Calculated properties

HgCs<sub>2</sub>OH (P2<sub>1</sub>/m) by r²SCAN+rVV10 → real part of the dielectric function at 633 nm 0.82, ε<sub>2</sub> at 633 nm 1.2
AgPdBa<sub>2</sub> (Fm-3m) by r²SCAN → real part of the dielectric function at 633 nm 6.3, ε<sub>2</sub> at 633 nm 18
ZnAuPtPd (F-43m) by r²SCAN → real part of the dielectric function at 633 nm -5.2, ε<sub>2</sub> at 633 nm 18
InPd<sub>2</sub>Mg<sub>2</sub>Sc<sub>5</sub> (P4/mbm) by r²SCAN → real part of the dielectric function at 633 nm -1.3, ε<sub>2</sub> at 633 nm 15
Cu<sub>2</sub>PtPd (Fm-3m) by r²SCAN → real part of the dielectric function at 633 nm -8.9, ε<sub>2</sub> at 633 nm 21
Al<sub>2</sub>Ga<sub>3</sub>La<sub>3</sub> (Cmcm) by r²SCAN → real part of the dielectric function at 633 nm 1.1, ε<sub>2</sub> at 633 nm 19
NbPt12Al3 (P4/mmm) by r²SCAN → real part of the dielectric function at 633 nm 12, ε<sub>2</sub> at 633 nm 36
La<sub>6</sub>SrTe<sub>8</sub> (Fm-3m) by r²SCAN+rVV10 → real part of the dielectric function at 633 nm 3.6, ε<sub>2</sub> at 633 nm 2.6
AuYSi<sub>3</sub> (P2/m) by r²SCAN → real part of the dielectric function at 633 nm 7.1, ε<sub>2</sub> at 633 nm 22
Sn<sub>2</sub>AgMgLa (I-4m2) by r²SCAN → real part of the dielectric function at 633 nm 5.1, ε<sub>2</sub> at 633 nm 19
Sc<sub>6</sub>As<sub>3</sub>SeS<sub>2</sub> (C2/m) by r²SCAN → real part of the dielectric function at 633 nm 5.5, ε<sub>2</sub> at 633 nm 5.2
Pd4Cu5Si (P-1) by r²SCAN → real part of the dielectric function at 633 nm -9.8, ε<sub>2</sub> at 633 nm 18